Calculated properties

At the r²SCAN+rVV10 level, amorphous Sb33Ge32Te35 (remark: a learned potential made the glass; its conductivities tend to be high) shows a κ_min (Cahill-Pohl, 300 K) of 0.30 W/m-K, a Cahill-Pohl minimum thermal conductivity at high temperature of 0.31 W/m-K, a longitudinal elastic wave speed of 2.62 km s⁻¹ and a transverse sound velocity of 1.45 km s⁻¹.
At the r²SCAN+rVV10 level, glassy 79HfO₂·15ZrO₂·6BaO (remark: a learned potential made the glass) shows a κ_min (Cahill-Pohl, 300 K) of 0.88 W/m-K, a Cahill-Pohl minimum thermal conductivity at high temperature of 0.97 W/m-K, a longitudinal elastic wave speed of 4.75 km s⁻¹ and a transverse sound velocity of 2.39 km s⁻¹.
According to r²SCAN+rVV10, glassy 42.9In₂O₃·34.3SnO₂·22.9SiO₂ (remark: a learned potential made the glass) has a κ_min (Cahill-Pohl, 300 K) of 0.90 W/m-K, a Cahill-Pohl minimum thermal conductivity at high temperature of 1.0 W/m-K, a longitudinal elastic wave speed of 4.93 km s⁻¹ and a transverse sound velocity of 2.50 km s⁻¹.
At the r²SCAN+rVV10 level, glassy Ga₁₆Ge₅₀S₃₄ (remark: a learned potential made the glass; its conductivities tend to be high) shows a κ_min (Cahill-Pohl, 300 K) of 0.61 W/m-K, a Cahill-Pohl minimum thermal conductivity at high temperature of 0.64 W/m-K, a longitudinal elastic wave speed of 4.27 km s⁻¹ and a transverse sound velocity of 2.49 km s⁻¹.
At the r²SCAN+rVV10 level, amorphous Al67Si18Bi15 oxide (remark: a learned potential made the glass) shows a κ_min (Cahill-Pohl, 300 K) of 1.1 W/m-K, a Cahill-Pohl minimum thermal conductivity at high temperature of 1.3 W/m-K, a longitudinal elastic wave speed of 5.86 km s⁻¹ and a transverse sound velocity of 3.25 km s⁻¹.
According to r²SCAN+rVV10, glassy Ga₁₃Te₆₉Se₁₈ (remark: a learned potential made the glass; its conductivities tend to be high) has a κ_min (Cahill-Pohl, 300 K) of 0.25 W/m-K, a Cahill-Pohl minimum thermal conductivity at high temperature of 0.25 W/m-K, a longitudinal elastic wave speed of 2.28 km s⁻¹ and a transverse sound velocity of 1.24 km s⁻¹.
According to r²SCAN+rVV10, glassy SiO₀.₈₉₈N₀.₇₃₅ (remark: a learned potential made the glass) has a κ_min (Cahill-Pohl, 300 K) of 1.4 W/m-K, a Cahill-Pohl minimum thermal conductivity at high temperature of 1.8 W/m-K, a longitudinal elastic wave speed of 8.08 km s⁻¹ and a transverse sound velocity of 4.73 km s⁻¹.
According to r²SCAN+rVV10, glassy 30.8Al₂O₃·46.2SiO₂·23.1Y₂O₃ (remark: a learned potential made the glass) has a κ_min (Cahill-Pohl, 300 K) of 1.1 W/m-K, a Cahill-Pohl minimum thermal conductivity at high temperature of 1.4 W/m-K, a longitudinal elastic wave speed of 6.37 km s⁻¹ and a transverse sound velocity of 3.45 km s⁻¹.